First-principles data

MACE-MPA-0 (machine-learned potential) predicts that GeSe2 (germanium(IV) selenide) in Fdd2 has a unit cell volume (Z = 8) of 691.3 Å³.

r²SCAN+rVV10 gives HfS3 (hafnium trisulphide) in P21/m a cell volume of 162.7 Å³, a number of formula units Z of 2 and a volume per atom of 20.34 Å³.

HSE06 predicts that AgInSeS in R3m has a cell volume (hexagonal axes) of 256.3 Å³ and a number of formula units Z of 3.

GGA-PBEsol gives C14 Be2V in P63/mmc a unit-cell volume (Z = 4) of 113.7 Å³ and a volume per atom of 9.472 Å³.

r²SCANh gives Bi14MoO24 in P1 a cell volume V of 664.2 Å³ and a number of atoms in the cell of 39.

r²SCAN gives Zn2SeTe in P3m1 a unit-cell volume of 101.6 Å³, a number of formula units Z of 1 and a volume per atom of 25.40 Å³.

B1WC predicts that KAgRbIrH6 in F-43m has a cell volume of 531.6 Å³, a number of formula units Z of 4 and a volume per atom of 13.29 Å³.

MACE-MPA-0 (machine-learned potential) gives Mg3Zn4S5Se2 in R3m a cell volume V (hexagonal axes, Z = 3) of 947.9 Å³ and a volume per atom of 22.57 Å³.

MACE-MPA-0+D3(BJ) (machine-learned potential) gives ZnSn5O6 in Cm a unit cell volume (Z = 2) of 433.4 Å³.

r²SCAN gives SrBiBS4 in C2/m a conventional cell volume (28 atoms) of 665.9 Å³.

PET-OMat-S (machine-learned potential) predicts that Mn3Co3Pt2 in P4mm (remark: not the ground state) has a volume of the unit cell (8 atoms) of 105.3 Å³ and a volume per atom of 13.16 Å³.

vdW-DF3-opt2 predicts that Mg2Be4S3Se3 in P3m1 has a unit cell volume (12 atoms) of 221.6 Å³ and a volume per atom of 18.47 Å³.